DFT results

Within r²SCAN with spin–orbit coupling, C13H13N3OS (P21) is found to have a valence-band spin splitting of 11 meV and a conduction band spin-splitting energy of 0.00 meV. LiBa2TcH6 (P-3m1) was studied in r²SCAN with spin–orbit coupling, where its valence-band spin splitting equals 0.00 meV, its k-linear spin-splitting coefficient of the valence band equals 0.00 eV Å, its conduction band spin-splitting energy equals 0.00 meV and its SOC-induced spin-splitting parameter α (conduction band) equals 0.00 eV Å. CdTeAt (No. 12) was studied in r²SCAN with spin–orbit coupling, where its valence-band spin splitting equals 0.00 meV, its k-linear spin-splitting coefficient of the valence band equals 0.00 eV Å, its conduction band spin-splitting energy equals 0.00 meV and its SOC-induced spin-splitting parameter α (conduction band) equals 0.00 eV Å. Within r²SCAN with spin–orbit coupling, C13H10ClNO3S (No. 2) is found to have a valence-band spin splitting of 0.00 meV, a k-linear spin-splitting coefficient of the valence band of 0.00 eV Å, a conduction band spin-splitting energy of 0.00 meV and a SOC-induced spin-splitting parameter α (conduction band) of 0.00 eV Å. TeSe3O (No. 1) was studied in r²SCAN with spin–orbit coupling, where its valence-band spin splitting equals 16 meV, its k-linear spin-splitting coefficient of the valence band equals 0.16 eV Å and its conduction band spin-splitting energy equals 44 meV. K(IF5)2(HF2) (No. 140) was studied in r²SCAN with spin–orbit coupling, where its valence-band spin splitting equals 0.00 meV, its k-linear spin-splitting coefficient of the valence band equals 0.00 eV Å, its conduction band spin-splitting energy equals 0.00 meV and its SOC-induced spin-splitting parameter α (conduction band) equals 0.00 eV Å. Within r²SCAN with spin–orbit coupling, Li2Pb3Se4 (No. 12) is found to have a valence-band spin splitting of 0.00 meV, a k-linear spin-splitting coefficient of the valence band of 0.00 eV Å, a conduction band spin-splitting energy of 0.00 meV and a SOC-induced spin-splitting parameter α (conduction band) of 0.00 eV Å. Within r²SCAN with spin–orbit coupling, Cs2AlP3O10 (No. 14) is found to have a valence-band spin splitting of 0.00 meV, a k-linear spin-splitting coefficient of the valence band of 0.00 eV Å, a conduction band spin-splitting energy of 0.00 meV and a SOC-induced spin-splitting parameter α (conduction band) of 0.00 eV Å. Within r²SCAN with spin–orbit coupling, CsNaAgBr3 (No. 11) is found to have a valence-band spin splitting of 0.00 meV, a k-linear spin-splitting coefficient of the valence band of 0.00 eV Å, a conduction band spin-splitting energy of 0.00 meV and a SOC-induced spin-splitting parameter α (conduction band) of 0.00 eV Å. Pb2PdBr6 (P21/c) was studied in r²SCAN with spin–orbit coupling, where its valence-band spin splitting equals 0.00 meV, its k-linear spin-splitting coefficient of the valence band equals 0.00 eV Å, its conduction band spin-splitting energy equals 0.00 meV and its SOC-induced spin-splitting parameter α (conduction band) equals 0.00 eV Å. Zr2CoIrBi2 (No. 6) was studied in r²SCAN with spin–orbit coupling, where its valence-band spin splitting equals 0.00 meV, its k-linear spin-splitting coefficient of the valence band equals 0.05 eV Å, its conduction band spin-splitting energy equals 24 meV and its SOC-induced spin-splitting parameter α (conduction band) equals 0.27 eV Å. Within r²SCAN with spin–orbit coupling, Li5GaO4 (No. 61) is found to have a valence-band spin splitting of 0.00 meV, a k-linear spin-splitting coefficient of the valence band of 0.00 eV Å, a conduction band spin-splitting energy of 0.00 meV and a SOC-induced spin-splitting parameter α (conduction band) of 0.00 eV Å.